Task: estimate the PBEsol result for BaCuGaPd [R3m].
Answer: density of states within about 0.2 eV of the Fermi level 0.645 states/eV per atom, shear modulus (Hill average) 21.20 GPa, Young's modulus (Hill average) 56.60 GPa, elastic constant C11 116.7 GPa, elastic constant C12 52.72 GPa and elastic constant C13 26.71 GPa